Computed values

NbS4I (space group C2/c) by r²SCAN+rVV10 -> shear modulus 8.9 GPa, Young's modulus 23.6 GPa, Poisson ratio 0.32, density 3.73 g/cm³, hydrostatic bulk modulus 16.2 GPa, universal anisotropy index 29
orthorhombic Ba2Bi3 intermetallic (space group Immm, orthorhombic) by r²SCAN+rVV10 -> unscreened plasma energy of free electrons 3.72 eV, least unscreened plasma energy over polarisations 1.04 eV, lowest plasmon 9.67 eV, sunlight absorbed by an opaque piece 52 %, width of hyperbolic range 0.36 eV
Al2AsP (space group P-4m2) by r2SCAN -> refractive indices for light polarised (across c) 2.783, refractive indices for light polarised (along c) 2.786
orthorhombic DyFe2SiC(100) surface (space group Cmcm, orthorhombic), outermost layer DyFe2SiC, subsurface DyFe2SiC by r2SCAN (remark: 4f moments left out) -> moment within spheres of topmost atoms (Fe) 2.09 μB
monoclinic Sc6Se2S(010) surface (space group P2_1/c, monoclinic), outermost layer Sc, subsurface Sc and Se by r2SCAN -> tensile surface stress averaged over directions 1.0 N/m
tetragonal Mg4RhZn3 intermetallic (space group P4/mmm, tetragonal) by r2SCAN -> states at the Fermi level per eV per atom of its element (Rh 4d) 0.40, states at the Fermi level per eV per atom of its element (Zn 3d) 0.004
tetragonal LaRuNiGa2 intermetallic (space group P4/nmm, tetragonal), (100) facet, d_slab = 4.3 Å by r2SCAN -> surface energy 1.1 J/m2
monoclinic CaMnGe2 (calcium manganese germanide) (space group P2_1/m, monoclinic) by r2SCAN -> plasma frequency 2.24 eV, rms Fermi velocity 3.17 ×10⁵ m/s, resistivity times mean free path 33.2 ×10⁻¹⁶ Ω m², lowest plasma frequency 1.29 eV, highest plasma frequency 3.15 eV, resistivity times mean free path along best axis 17.1 ×10⁻¹⁶ Ω m²
Fm-3m NiO(100) on C2/m Al2O3(100) by r²SCAN+rVV10 -> work of separation 2.19 J/m², shortest distance across 1.93 Å, interface dipole -0.477 eV
trigonal CsSrScBr6 (cesium strontium scandium bromide) (space group P-31c, trigonal) by r²SCAN+rVV10 -> formation energy -2.1 eV/atom
W2GeC (space group P63/mmc) by PET-OMat-S (machine-learned potential) -> shear modulus (Hill average) 78.60 GPa, Young's modulus (Hill average) 211.8 GPa, elastic constant C11 299.8 GPa, elastic constant C12 167.8 GPa, elastic constant C13 198.1 GPa, elastic constant C33 378.7 GPa
CsCd2Cl5 (space group Cmcm) by r²SCAN+rVV10 -> shear modulus 13 GPa, Young's modulus 32 GPa
cubic Ce3Ru4Sn13 intermetallic (space group Pm-3n, cubic) by r2SCAN -> largest spin moment within a sphere 0.94 μB, best other order less best altermagnet -19 meV per magnetic atom
Mn5Si3-type Y5Si3(11-22) surface by r2SCAN -> surface energy 1.2 J/m2
Sr2Bi2Te5 (space group P-3m1) by r²SCAN+rVV10 and r²SCAN -> electron Frohlich coupling 0.771, electron polaron binding 11 meV, electron polaron mass 0.24 m_e, mean longitudinal polar phonon 14 meV
orthorhombic Cs4Au2BiP (cesium gold bismuth phosphide) (space group Amm2, orthorhombic) by r²SCAN+rVV10 shifted to the HSE06 gap -> refractive index at long wavelengths 2.69, electronic permittivity 7.22, refractive index at 589 nm 3.25, birefringence at long wavelengths 0.497, birefringence at 589 nm 1.335, onset of direct absorption at 1 per μm 1.73 eV
orthorhombic Ti3GeO8 (space group C222, orthorhombic) by r²SCANh -> calculated least direct gap 3.70 eV, density 4.30 g/cm³, energy above competing phases 32 meV/atom
La2Pt7 (space group R-3m) by r2SCAN -> mean interband ε2 from 800 to 2500 nm 45
triclinic Rb4CuGe2O7 (space group P-1, triclinic) by r2SCAN -> electron density of states mass 18 m_e, effective density of conduction states at 300 K 1.9e+21 per cm³, distance to the next conduction band of its spin 0.83 eV, hole density of states mass 18 m_e, effective density of valence states at 300 K 2e+21 per cm³, distance to the next valence band of its spin 0.82 eV
Y2MgO4 (space group Pnma) by r2SCAN -> volume 12 Å³/atom
orthorhombic CaNdYBeO5 (space group Pna2_1, orthorhombic), temperature: 300, mass of: Nd, mass: 88.9 by Boltzmann equation in the hybrid HSE06, with Nd's mass set to 88.9 -> share of the lattice thermal conductivity that is tunnelling between modes at 300 K by the Boltzmann equation in HSE06, with one element's mass changed 16.28 %, share of the heat-carrying phonons' scattering that is by four-phonon collisions at 300 K by the Boltzmann equation in HSE06, with one element's mass changed 4.7 %, free path beyond which half of the heat is carried at 300 K by the Boltzmann equation in HSE06, with one element's mass changed 28.5 nm, lattice thermal conductivity along a at 300 K by the Boltzmann equation in HSE06, with one element's mass changed 3.97 W/(m K), lattice thermal conductivity along b at 300 K by the Boltzmann equation in HSE06, with one element's mass changed 3.36 W/(m K), lattice thermal conductivity along c at 300 K by the Boltzmann equation in HSE06, with one element's mass changed 4.21 W/(m K)
trigonal ordered Ga0.75Al0.25P0.5Sb0.5 (space group P3m1, trigonal) by PBEsol -> volume 24 Å³/atom
rhombohedral Ba3PrInS6 (barium praseodymium indium sulfide) (space group R-3c, rhombohedral) by r²SCAN+rVV10 -> electron density of states mass 0.54 m_e, effective density of conduction states at 300 K 1e+19 per cm³, distance to the next conduction band 0.17 eV, hole mass 2.3 m_e, hole density of states mass 7.2 m_e, effective density of valence states at 300 K 4.9e+20 per cm³
monoclinic Ca5MgSe6 (calcium magnesium selenide) (space group C2/m, monoclinic), p-type carriers by HSE06+SOC -> Seebeck coefficient at 600 K (doping 1e+18 per cm³) 577 μV/K, Seebeck coefficient at 600 K (doping 1e+19 per cm³) 380 μV/K, Seebeck coefficient at 600 K (doping 1e+20 per cm³) 192 μV/K, Seebeck coefficient at 600 K (doping 1e+21 per cm³) 67 μV/K
triclinic Ti2O(PO4)2 (space group P-1, triclinic), Cl dopant on an O site, Wyckoff position 2i (0.13, 0.78, 0.98), at the chemical potential limit that most favours the defect by r²SCAN with HSE06 band edges (remark: further charges may be stable) -> formation energy with Fermi level at valence band top (charge +1) -2.48 eV, formation energy with Fermi level at valence band top (charge 0) 1.06 eV
hexagonal ZrNbMoN3 (zirconium niobium molybdenum nitride) (space group P6_322, hexagonal) by PBEsol -> resistivity at 300 K 41 μΩ cm
trigonal GeSiTe3(10-13) surface (space group P-31m, trigonal) by r²SCAN+rVV10 -> surface energy 0.3 J/m2
orthorhombic NiSnTe (nickel tin telluride) (space group Pca2_1, orthorhombic) by r2SCAN -> unscreened plasma energy of free electrons 1.59 eV, least unscreened plasma energy over polarisations 1.31 eV, lowest plasmon 16.73 eV, sunlight absorbed by an opaque piece 41 %, daylight through a 10 nm film 14 %, width of hyperbolic range 0.00 eV
CoIrGe2 (space group Pmn21) by PBEsol -> lowest optical phonon at the zone centre (negative if imaginary) 78.19 cm⁻¹
triclinic C10H10MnN8O6 (space group P-1, triclinic) by r²SCAN+rVV10 -> electrons per atom (filled shells, N 2p) 3.0, band centre from the valence band top (filled shells, N 2p) -5.40 eV, electrons per atom (filled shells, H 1s) 0.5, band centre from the valence band top (filled shells, H 1s) -7.77 eV
orthorhombic YCuHfS4 (yttrium copper hafnium sulfide) (space group Imma, orthorhombic), p-type carriers by HSE06+SOC -> highest power factor over relaxation time (300 K) 8.5 ×10¹⁰ W/(m K² s), highest power factor over relaxation time (600 K) 27 ×10¹⁰ W/(m K² s), highest power factor over relaxation time (900 K) 45 ×10¹⁰ W/(m K² s)
K4CdCl6 (space group R-3c), -1.5% biaxial strain in the (0001) plane by HSE06 -> strain normal to the (0001) plane 0.886 %